{"formula": "Fr4ReN3", "sg": "C2/c", "xc": "r2SCAN+rVV10", "first-neighbor distance r(Re–N) [Å]": 1.80, "first-neighbor distance r(Fr–N) [Å]": 3.04}
{"formula": "Ba5IrBr5", "sg": "C2/m", "xc": "r2SCAN+rVV10", "first-neighbor distance r(Ba–Ir) [Å]": 2.83, "first-neighbor distance r(Ba–Br) [Å]": 3.27}
{"formula": "TiW3N4", "sg": "Pm-3m", "xc": "r2SCAN", "first-neighbor distance r(Ti–N) [Å]": 2.15, "first-neighbor distance r(W–N) [Å]": 2.15}
{"formula": "BaTi6O12", "sg": "C2/m", "xc": "r2SCAN+U", "first-neighbor distance r(Ti–O) [Å]": 1.91, "first-neighbor distance r(Ba–O) [Å]": 2.80}
{"formula": "C6H9GdO9", "sg": "P21", "xc": "r2SCAN+rVV10", "first-neighbor distance r(H–O) [Å]": 0.98, "first-neighbor distance r(H–C) [Å]": 1.09, "first-neighbor distance r(C–O) [Å]": 1.25, "first-neighbor distance r(Gd–O) [Å]": 2.37}
{"formula": "NiPd3Al4", "sg": "P4/mmm", "xc": "r2SCAN", "first-neighbor distance r(Ni–Al) [Å]": 2.52, "first-neighbor distance r(Pd–Al) [Å]": 2.63}
{"formula": "Th7Ru3", "sg": "P63mc", "xc": "r2SCAN", "first-neighbor distance r(Th–Ru) [Å]": 2.82}
{"formula": "NiPd12Bi3", "sg": "P4/mmm", "xc": "r2SCAN", "first-neighbor distance r(Ni–Pd) [Å]": 2.72, "dNN(Pd–Pd) [Å]": 2.72, "first-neighbor distance r(Pd–Bi) [Å]": 2.80}
{"formula": "AuZnBi", "sg": "R-3m", "xc": "r2SCAN+rVV10", "first-neighbor distance r(Au–Zn) [Å]": 2.56, "first-neighbor distance r(Au–Bi) [Å]": 2.86}
{"formula": "TaIrCu4", "sg": "F-43m", "xc": "r2SCAN", "dNN(Cu–Cu) [Å]": 2.36, "first-neighbor distance r(Ir–Cu) [Å]": 2.78, "first-neighbor distance r(Ta–Cu) [Å]": 2.78}
{"formula": "Ba2ZrVO6", "sg": "I4/mmm", "xc": "r2SCAN+U", "first-neighbor distance r(V–O) [Å]": 1.88, "first-neighbor distance r(Zr–O) [Å]": 2.09, "first-neighbor distance r(Ba–O) [Å]": 2.87}
{"formula": "FrHgAmSe3", "sg": "Cmcm", "xc": "r2SCAN+rVV10", "first-neighbor distance r(Hg–Se) [Å]": 2.61, "first-neighbor distance r(Am–Se) [Å]": 2.95, "first-neighbor distance r(Fr–Se) [Å]": 3.65}
{"formula": "NaScVBr6", "sg": "P-31c", "xc": "r2SCAN+U+rVV10", "first-neighbor distance r(V–Br) [Å]": 2.64, "first-neighbor distance r(Sc–Br) [Å]": 2.65, "first-neighbor distance r(Na–Br) [Å]": 2.93}
{"formula": "C8H10", "sg": "P21/c", "xc": "r2SCAN+rVV10", "first-neighbor distance r(C–H) [Å]": 1.08, "dNN(C–C) [Å]": 1.39}
{"formula": "WMo2Te2Se2S2", "sg": "P3m1", "xc": "r2SCAN+rVV10", "first-neighbor distance r(W–S) [Å]": 2.44, "first-neighbor distance r(Mo–Se) [Å]": 2.53, "first-neighbor distance r(Mo–Te) [Å]": 2.69}
{"formula": "LaIr3Si7", "sg": "R-3c", "xc": "r2SCAN", "first-neighbor distance r(Ir–Si) [Å]": 2.44, "first-neighbor distance r(La–Ir) [Å]": 3.12}
{"formula": "ZrTaRu", "sg": "Cmcm", "xc": "r2SCAN", "first-neighbor distance r(Ta–Ru) [Å]": 2.75, "first-neighbor distance r(Zr–Ru) [Å]": 2.80}
{"formula": "Mn2Pd8In", "sg": "C2/m", "xc": "r2SCAN", "first-neighbor distance r(Mn–Pd) [Å]": 2.68, "first-neighbor distance r(Pd–In) [Å]": 2.74}
{"formula": "Li3CrPu2S6", "sg": "C2/m", "xc": "r2SCAN", "first-neighbor distance r(Cr–S) [Å]": 2.48, "first-neighbor distance r(Li–S) [Å]": 2.52, "first-neighbor distance r(Pu–S) [Å]": 2.77}
{"formula": "Ag2Nb4O11", "sg": "Cc", "xc": "r2SCAN", "first-neighbor distance r(Nb–O) [Å]": 1.85, "first-neighbor distance r(Ag–O) [Å]": 2.47}
{"formula": "Pb3P2S8", "sg": "P213", "xc": "r2SCAN+rVV10", "first-neighbor distance r(P–S) [Å]": 2.04, "first-neighbor distance r(Pb–S) [Å]": 2.88}
{"formula": "K3Lu(PO4)2", "sg": "P-3", "xc": "r2SCAN", "first-neighbor distance r(P–O) [Å]": 1.51, "first-neighbor distance r(Lu–O) [Å]": 2.18, "first-neighbor distance r(K–O) [Å]": 2.61}
{"formula": "KScSnBr6", "sg": "P-31c", "xc": "r2SCAN+rVV10", "first-neighbor distance r(Sc–Br) [Å]": 2.66, "first-neighbor distance r(Sn–Br) [Å]": 2.96, "first-neighbor distance r(K–Br) [Å]": 3.22}
{"formula": "2H-BaCoO3", "sg": "P63/mmc", "xc": "r2SCAN+U", "first-neighbor distance r(Co–O) [Å]": 1.88, "first-neighbor distance r(Ba–O) [Å]": 2.84}
{"formula": "Ba2Mg2Ag", "sg": "C2/c", "xc": "r2SCAN", "first-neighbor distance r(Mg–Ag) [Å]": 2.83, "first-neighbor distance r(Ba–Ag) [Å]": 3.55}
{"formula": "Tb4N2Se3", "sg": "C2/m", "xc": "r2SCAN", "first-neighbor distance r(Tb–N) [Å]": 2.16, "first-neighbor distance r(Tb–Se) [Å]": 2.83}
{"formula": "K2BeSe2", "sg": "Ibam", "xc": "r2SCAN+rVV10", "first-neighbor distance r(Be–Se) [Å]": 2.29, "first-neighbor distance r(K–Se) [Å]": 3.26}
{"formula": "YAuS2", "sg": "C2/c", "xc": "r2SCAN+rVV10", "first-neighbor distance r(Au–S) [Å]": 2.29, "first-neighbor distance r(Y–S) [Å]": 2.72}
{"formula": "NiPtGa", "sg": "Pnma", "xc": "r2SCAN", "first-neighbor distance r(Ni–Ga) [Å]": 2.43, "first-neighbor distance r(Pt–Ga) [Å]": 2.56}
{"formula": "Cs4YI7", "sg": "C2/m", "xc": "r2SCAN+rVV10", "first-neighbor distance r(Y–I) [Å]": 2.97, "first-neighbor distance r(Cs–I) [Å]": 3.70}
{"formula": "Zr3Ti4", "sg": "P63/m", "xc": "r2SCAN", "dNN(Ti–Ti) [Å]": 2.87, "first-neighbor distance r(Zr–Ti) [Å]": 2.90}
{"formula": "Sr2Ir2Sn", "sg": "C2/c", "xc": "r2SCAN", "dNN(Ir–Ir) [Å]": 2.49, "first-neighbor distance r(Ir–Sn) [Å]": 2.71, "first-neighbor distance r(Sr–Ir) [Å]": 3.15}